We ran r2SCAN+rVV10 on the A15 Nb<sub>3</sub>Te(100)/chalcopyrite MgGeP<sub>2</sub>(001) interface and found that its shortest interatomic distance across the interface is 2.47 angstrom and its interface dipole barrier is -0.599 eV.

When orthorhombic NbAu (Cmme) is calculated with GGA-PBEsol, the heat of formation is -0.15 eV atom⁻¹.

When CaZr4Se8 (R-3m) is calculated with r2SCAN+rVV10, the mean atoms-in-molecules (AIM) basin volume for Ca is 13.4 Å^3, the mean atoms-in-molecules (AIM) basin volume for Zr is 13.7 Å^3 and the mean atoms-in-molecules (AIM) basin volume for Se is 33.4 Å^3.

When a (10-10) surface slab of AuGa (about 10 Å thick) is calculated with LDA, the WF is 4.50 eV.